crystal	symmetry	theory	result	measured
Ba-Ag-In compound Ba3Ag2In	P4/mmm	DFT-r2SCAN	E_hull 39 meV/atom; cohesion energy 2.71 eV atom⁻¹; DOS at the Fermi level 0.72 per eV per atom; Sommerfeld parameter γ from the bare DOS at E_F 10.26 mJ/(mol K²); density ρ 5.79 g cm⁻³	-
RbCuScSe3	Cmcm	r2SCAN+rVV10	E_hull 16 meV/atom; cohesion energy 4.18 eV atom⁻¹; DOS at the Fermi level 0.60 per eV per atom; Sommerfeld parameter γ from the bare DOS at E_F 8.46 mJ/(mol K²); density ρ 4.79 g cm⁻³	-
NbO2 (niobium dioxide)	C2/m	DFT-r2SCAN	phonon contribution to the entropy (T = 50 K) 2.4 J/(mol K); phonon contribution to the entropy (T = 100 K) 11.1 J/(mol K); phonon contribution to the entropy (T = 200 K) 34.2 J/(mol K); phonon contribution to the entropy (T = 298 K) 54.6 J/(mol K); phonon contribution to the entropy (T = 600 K) 99.3 J/(mol K); phonon contribution to the entropy (T = 1000 K) 135.6 J/(mol K)	NbO2 (I41/a): standard entropy 54.5 J/(mol K) (298 K)
Sr-Pd-Ag-Bi compound Sr2Pd4AgBi3	P-4m2	r2SCAN+rVV10	E_hull 20 meV/atom; cohesion energy 3.82 eV atom⁻¹; DOS at the Fermi level 0.44 per eV per atom; Sommerfeld parameter γ from the bare DOS at E_F 10.4 mJ/(mol K²); density ρ 9.23 g cm⁻³; DFT+SOC formation energy -0.538 eV atom⁻¹	-
titanium iridium nitride Ti4Ir2N	Fd-3m	DFT-r2SCAN	E_hull 23 meV/atom; cohesion energy 6.58 eV atom⁻¹; DOS at the Fermi level 0.92 per eV per atom; Sommerfeld parameter γ from the bare DOS at E_F 15.26 mJ/(mol K²); density ρ 10.04 g cm⁻³; DFT+SOC formation energy -1.191 eV atom⁻¹	-
Ag2AlBSe4	I-4	DFT-r2SCAN	directionally averaged linear coefficient of thermal expansion (CTE) at 300 K 7.371 ×10⁻⁶ K⁻¹; macroscopic Grüneisen parameter at 300 K 0.892; C_p at 300 K 179.84 J/(mol K); entropy (298.15 K) 280.56 J/(mol K)	-
Sc4N2S3	C2/m	DFT-r2SCAN	phonon contribution to the entropy (T = 50 K) 7.2 J/(mol K); phonon contribution to the entropy (T = 100 K) 40.5 J/(mol K); phonon contribution to the entropy (T = 200 K) 123.3 J/(mol K); phonon contribution to the entropy (T = 298 K) 190.8 J/(mol K); phonon contribution to the entropy (T = 600 K) 332.1 J/(mol K); phonon contribution to the entropy (T = 1000 K) 442.8 J/(mol K)	-
yttrium iron germanide YFeGe	I4/mmm	PBEsol+DMFT	electronic specific heat coefficient 6.630 mJ/(mol K²)	-